DFT results

r2SCAN and r2SCAN+rVV10 gives BaV<sub>2</sub>O<sub>2</sub>F<sub>8</sub> (P-1) a highest longitudinal-optic (LO) polar mode frequency of 1122 cm^-1. r2SCAN and r2SCAN+rVV10 predicts that AlOCl (Pmmn) has a highest longitudinal-optic (LO) polar mode frequency of 810 cm^-1. r2SCAN+U and HSE06 predicts that FeCrV2O8 (C2/m) has a highest longitudinal-optic (LO) polar mode frequency of 1049 cm^-1. r2SCAN predicts that Er<sub>2</sub>O<sub>2</sub>(CN<sub>2</sub>) (P-3m1) has a highest longitudinal-optic (LO) polar mode frequency of 2236 cm^-1.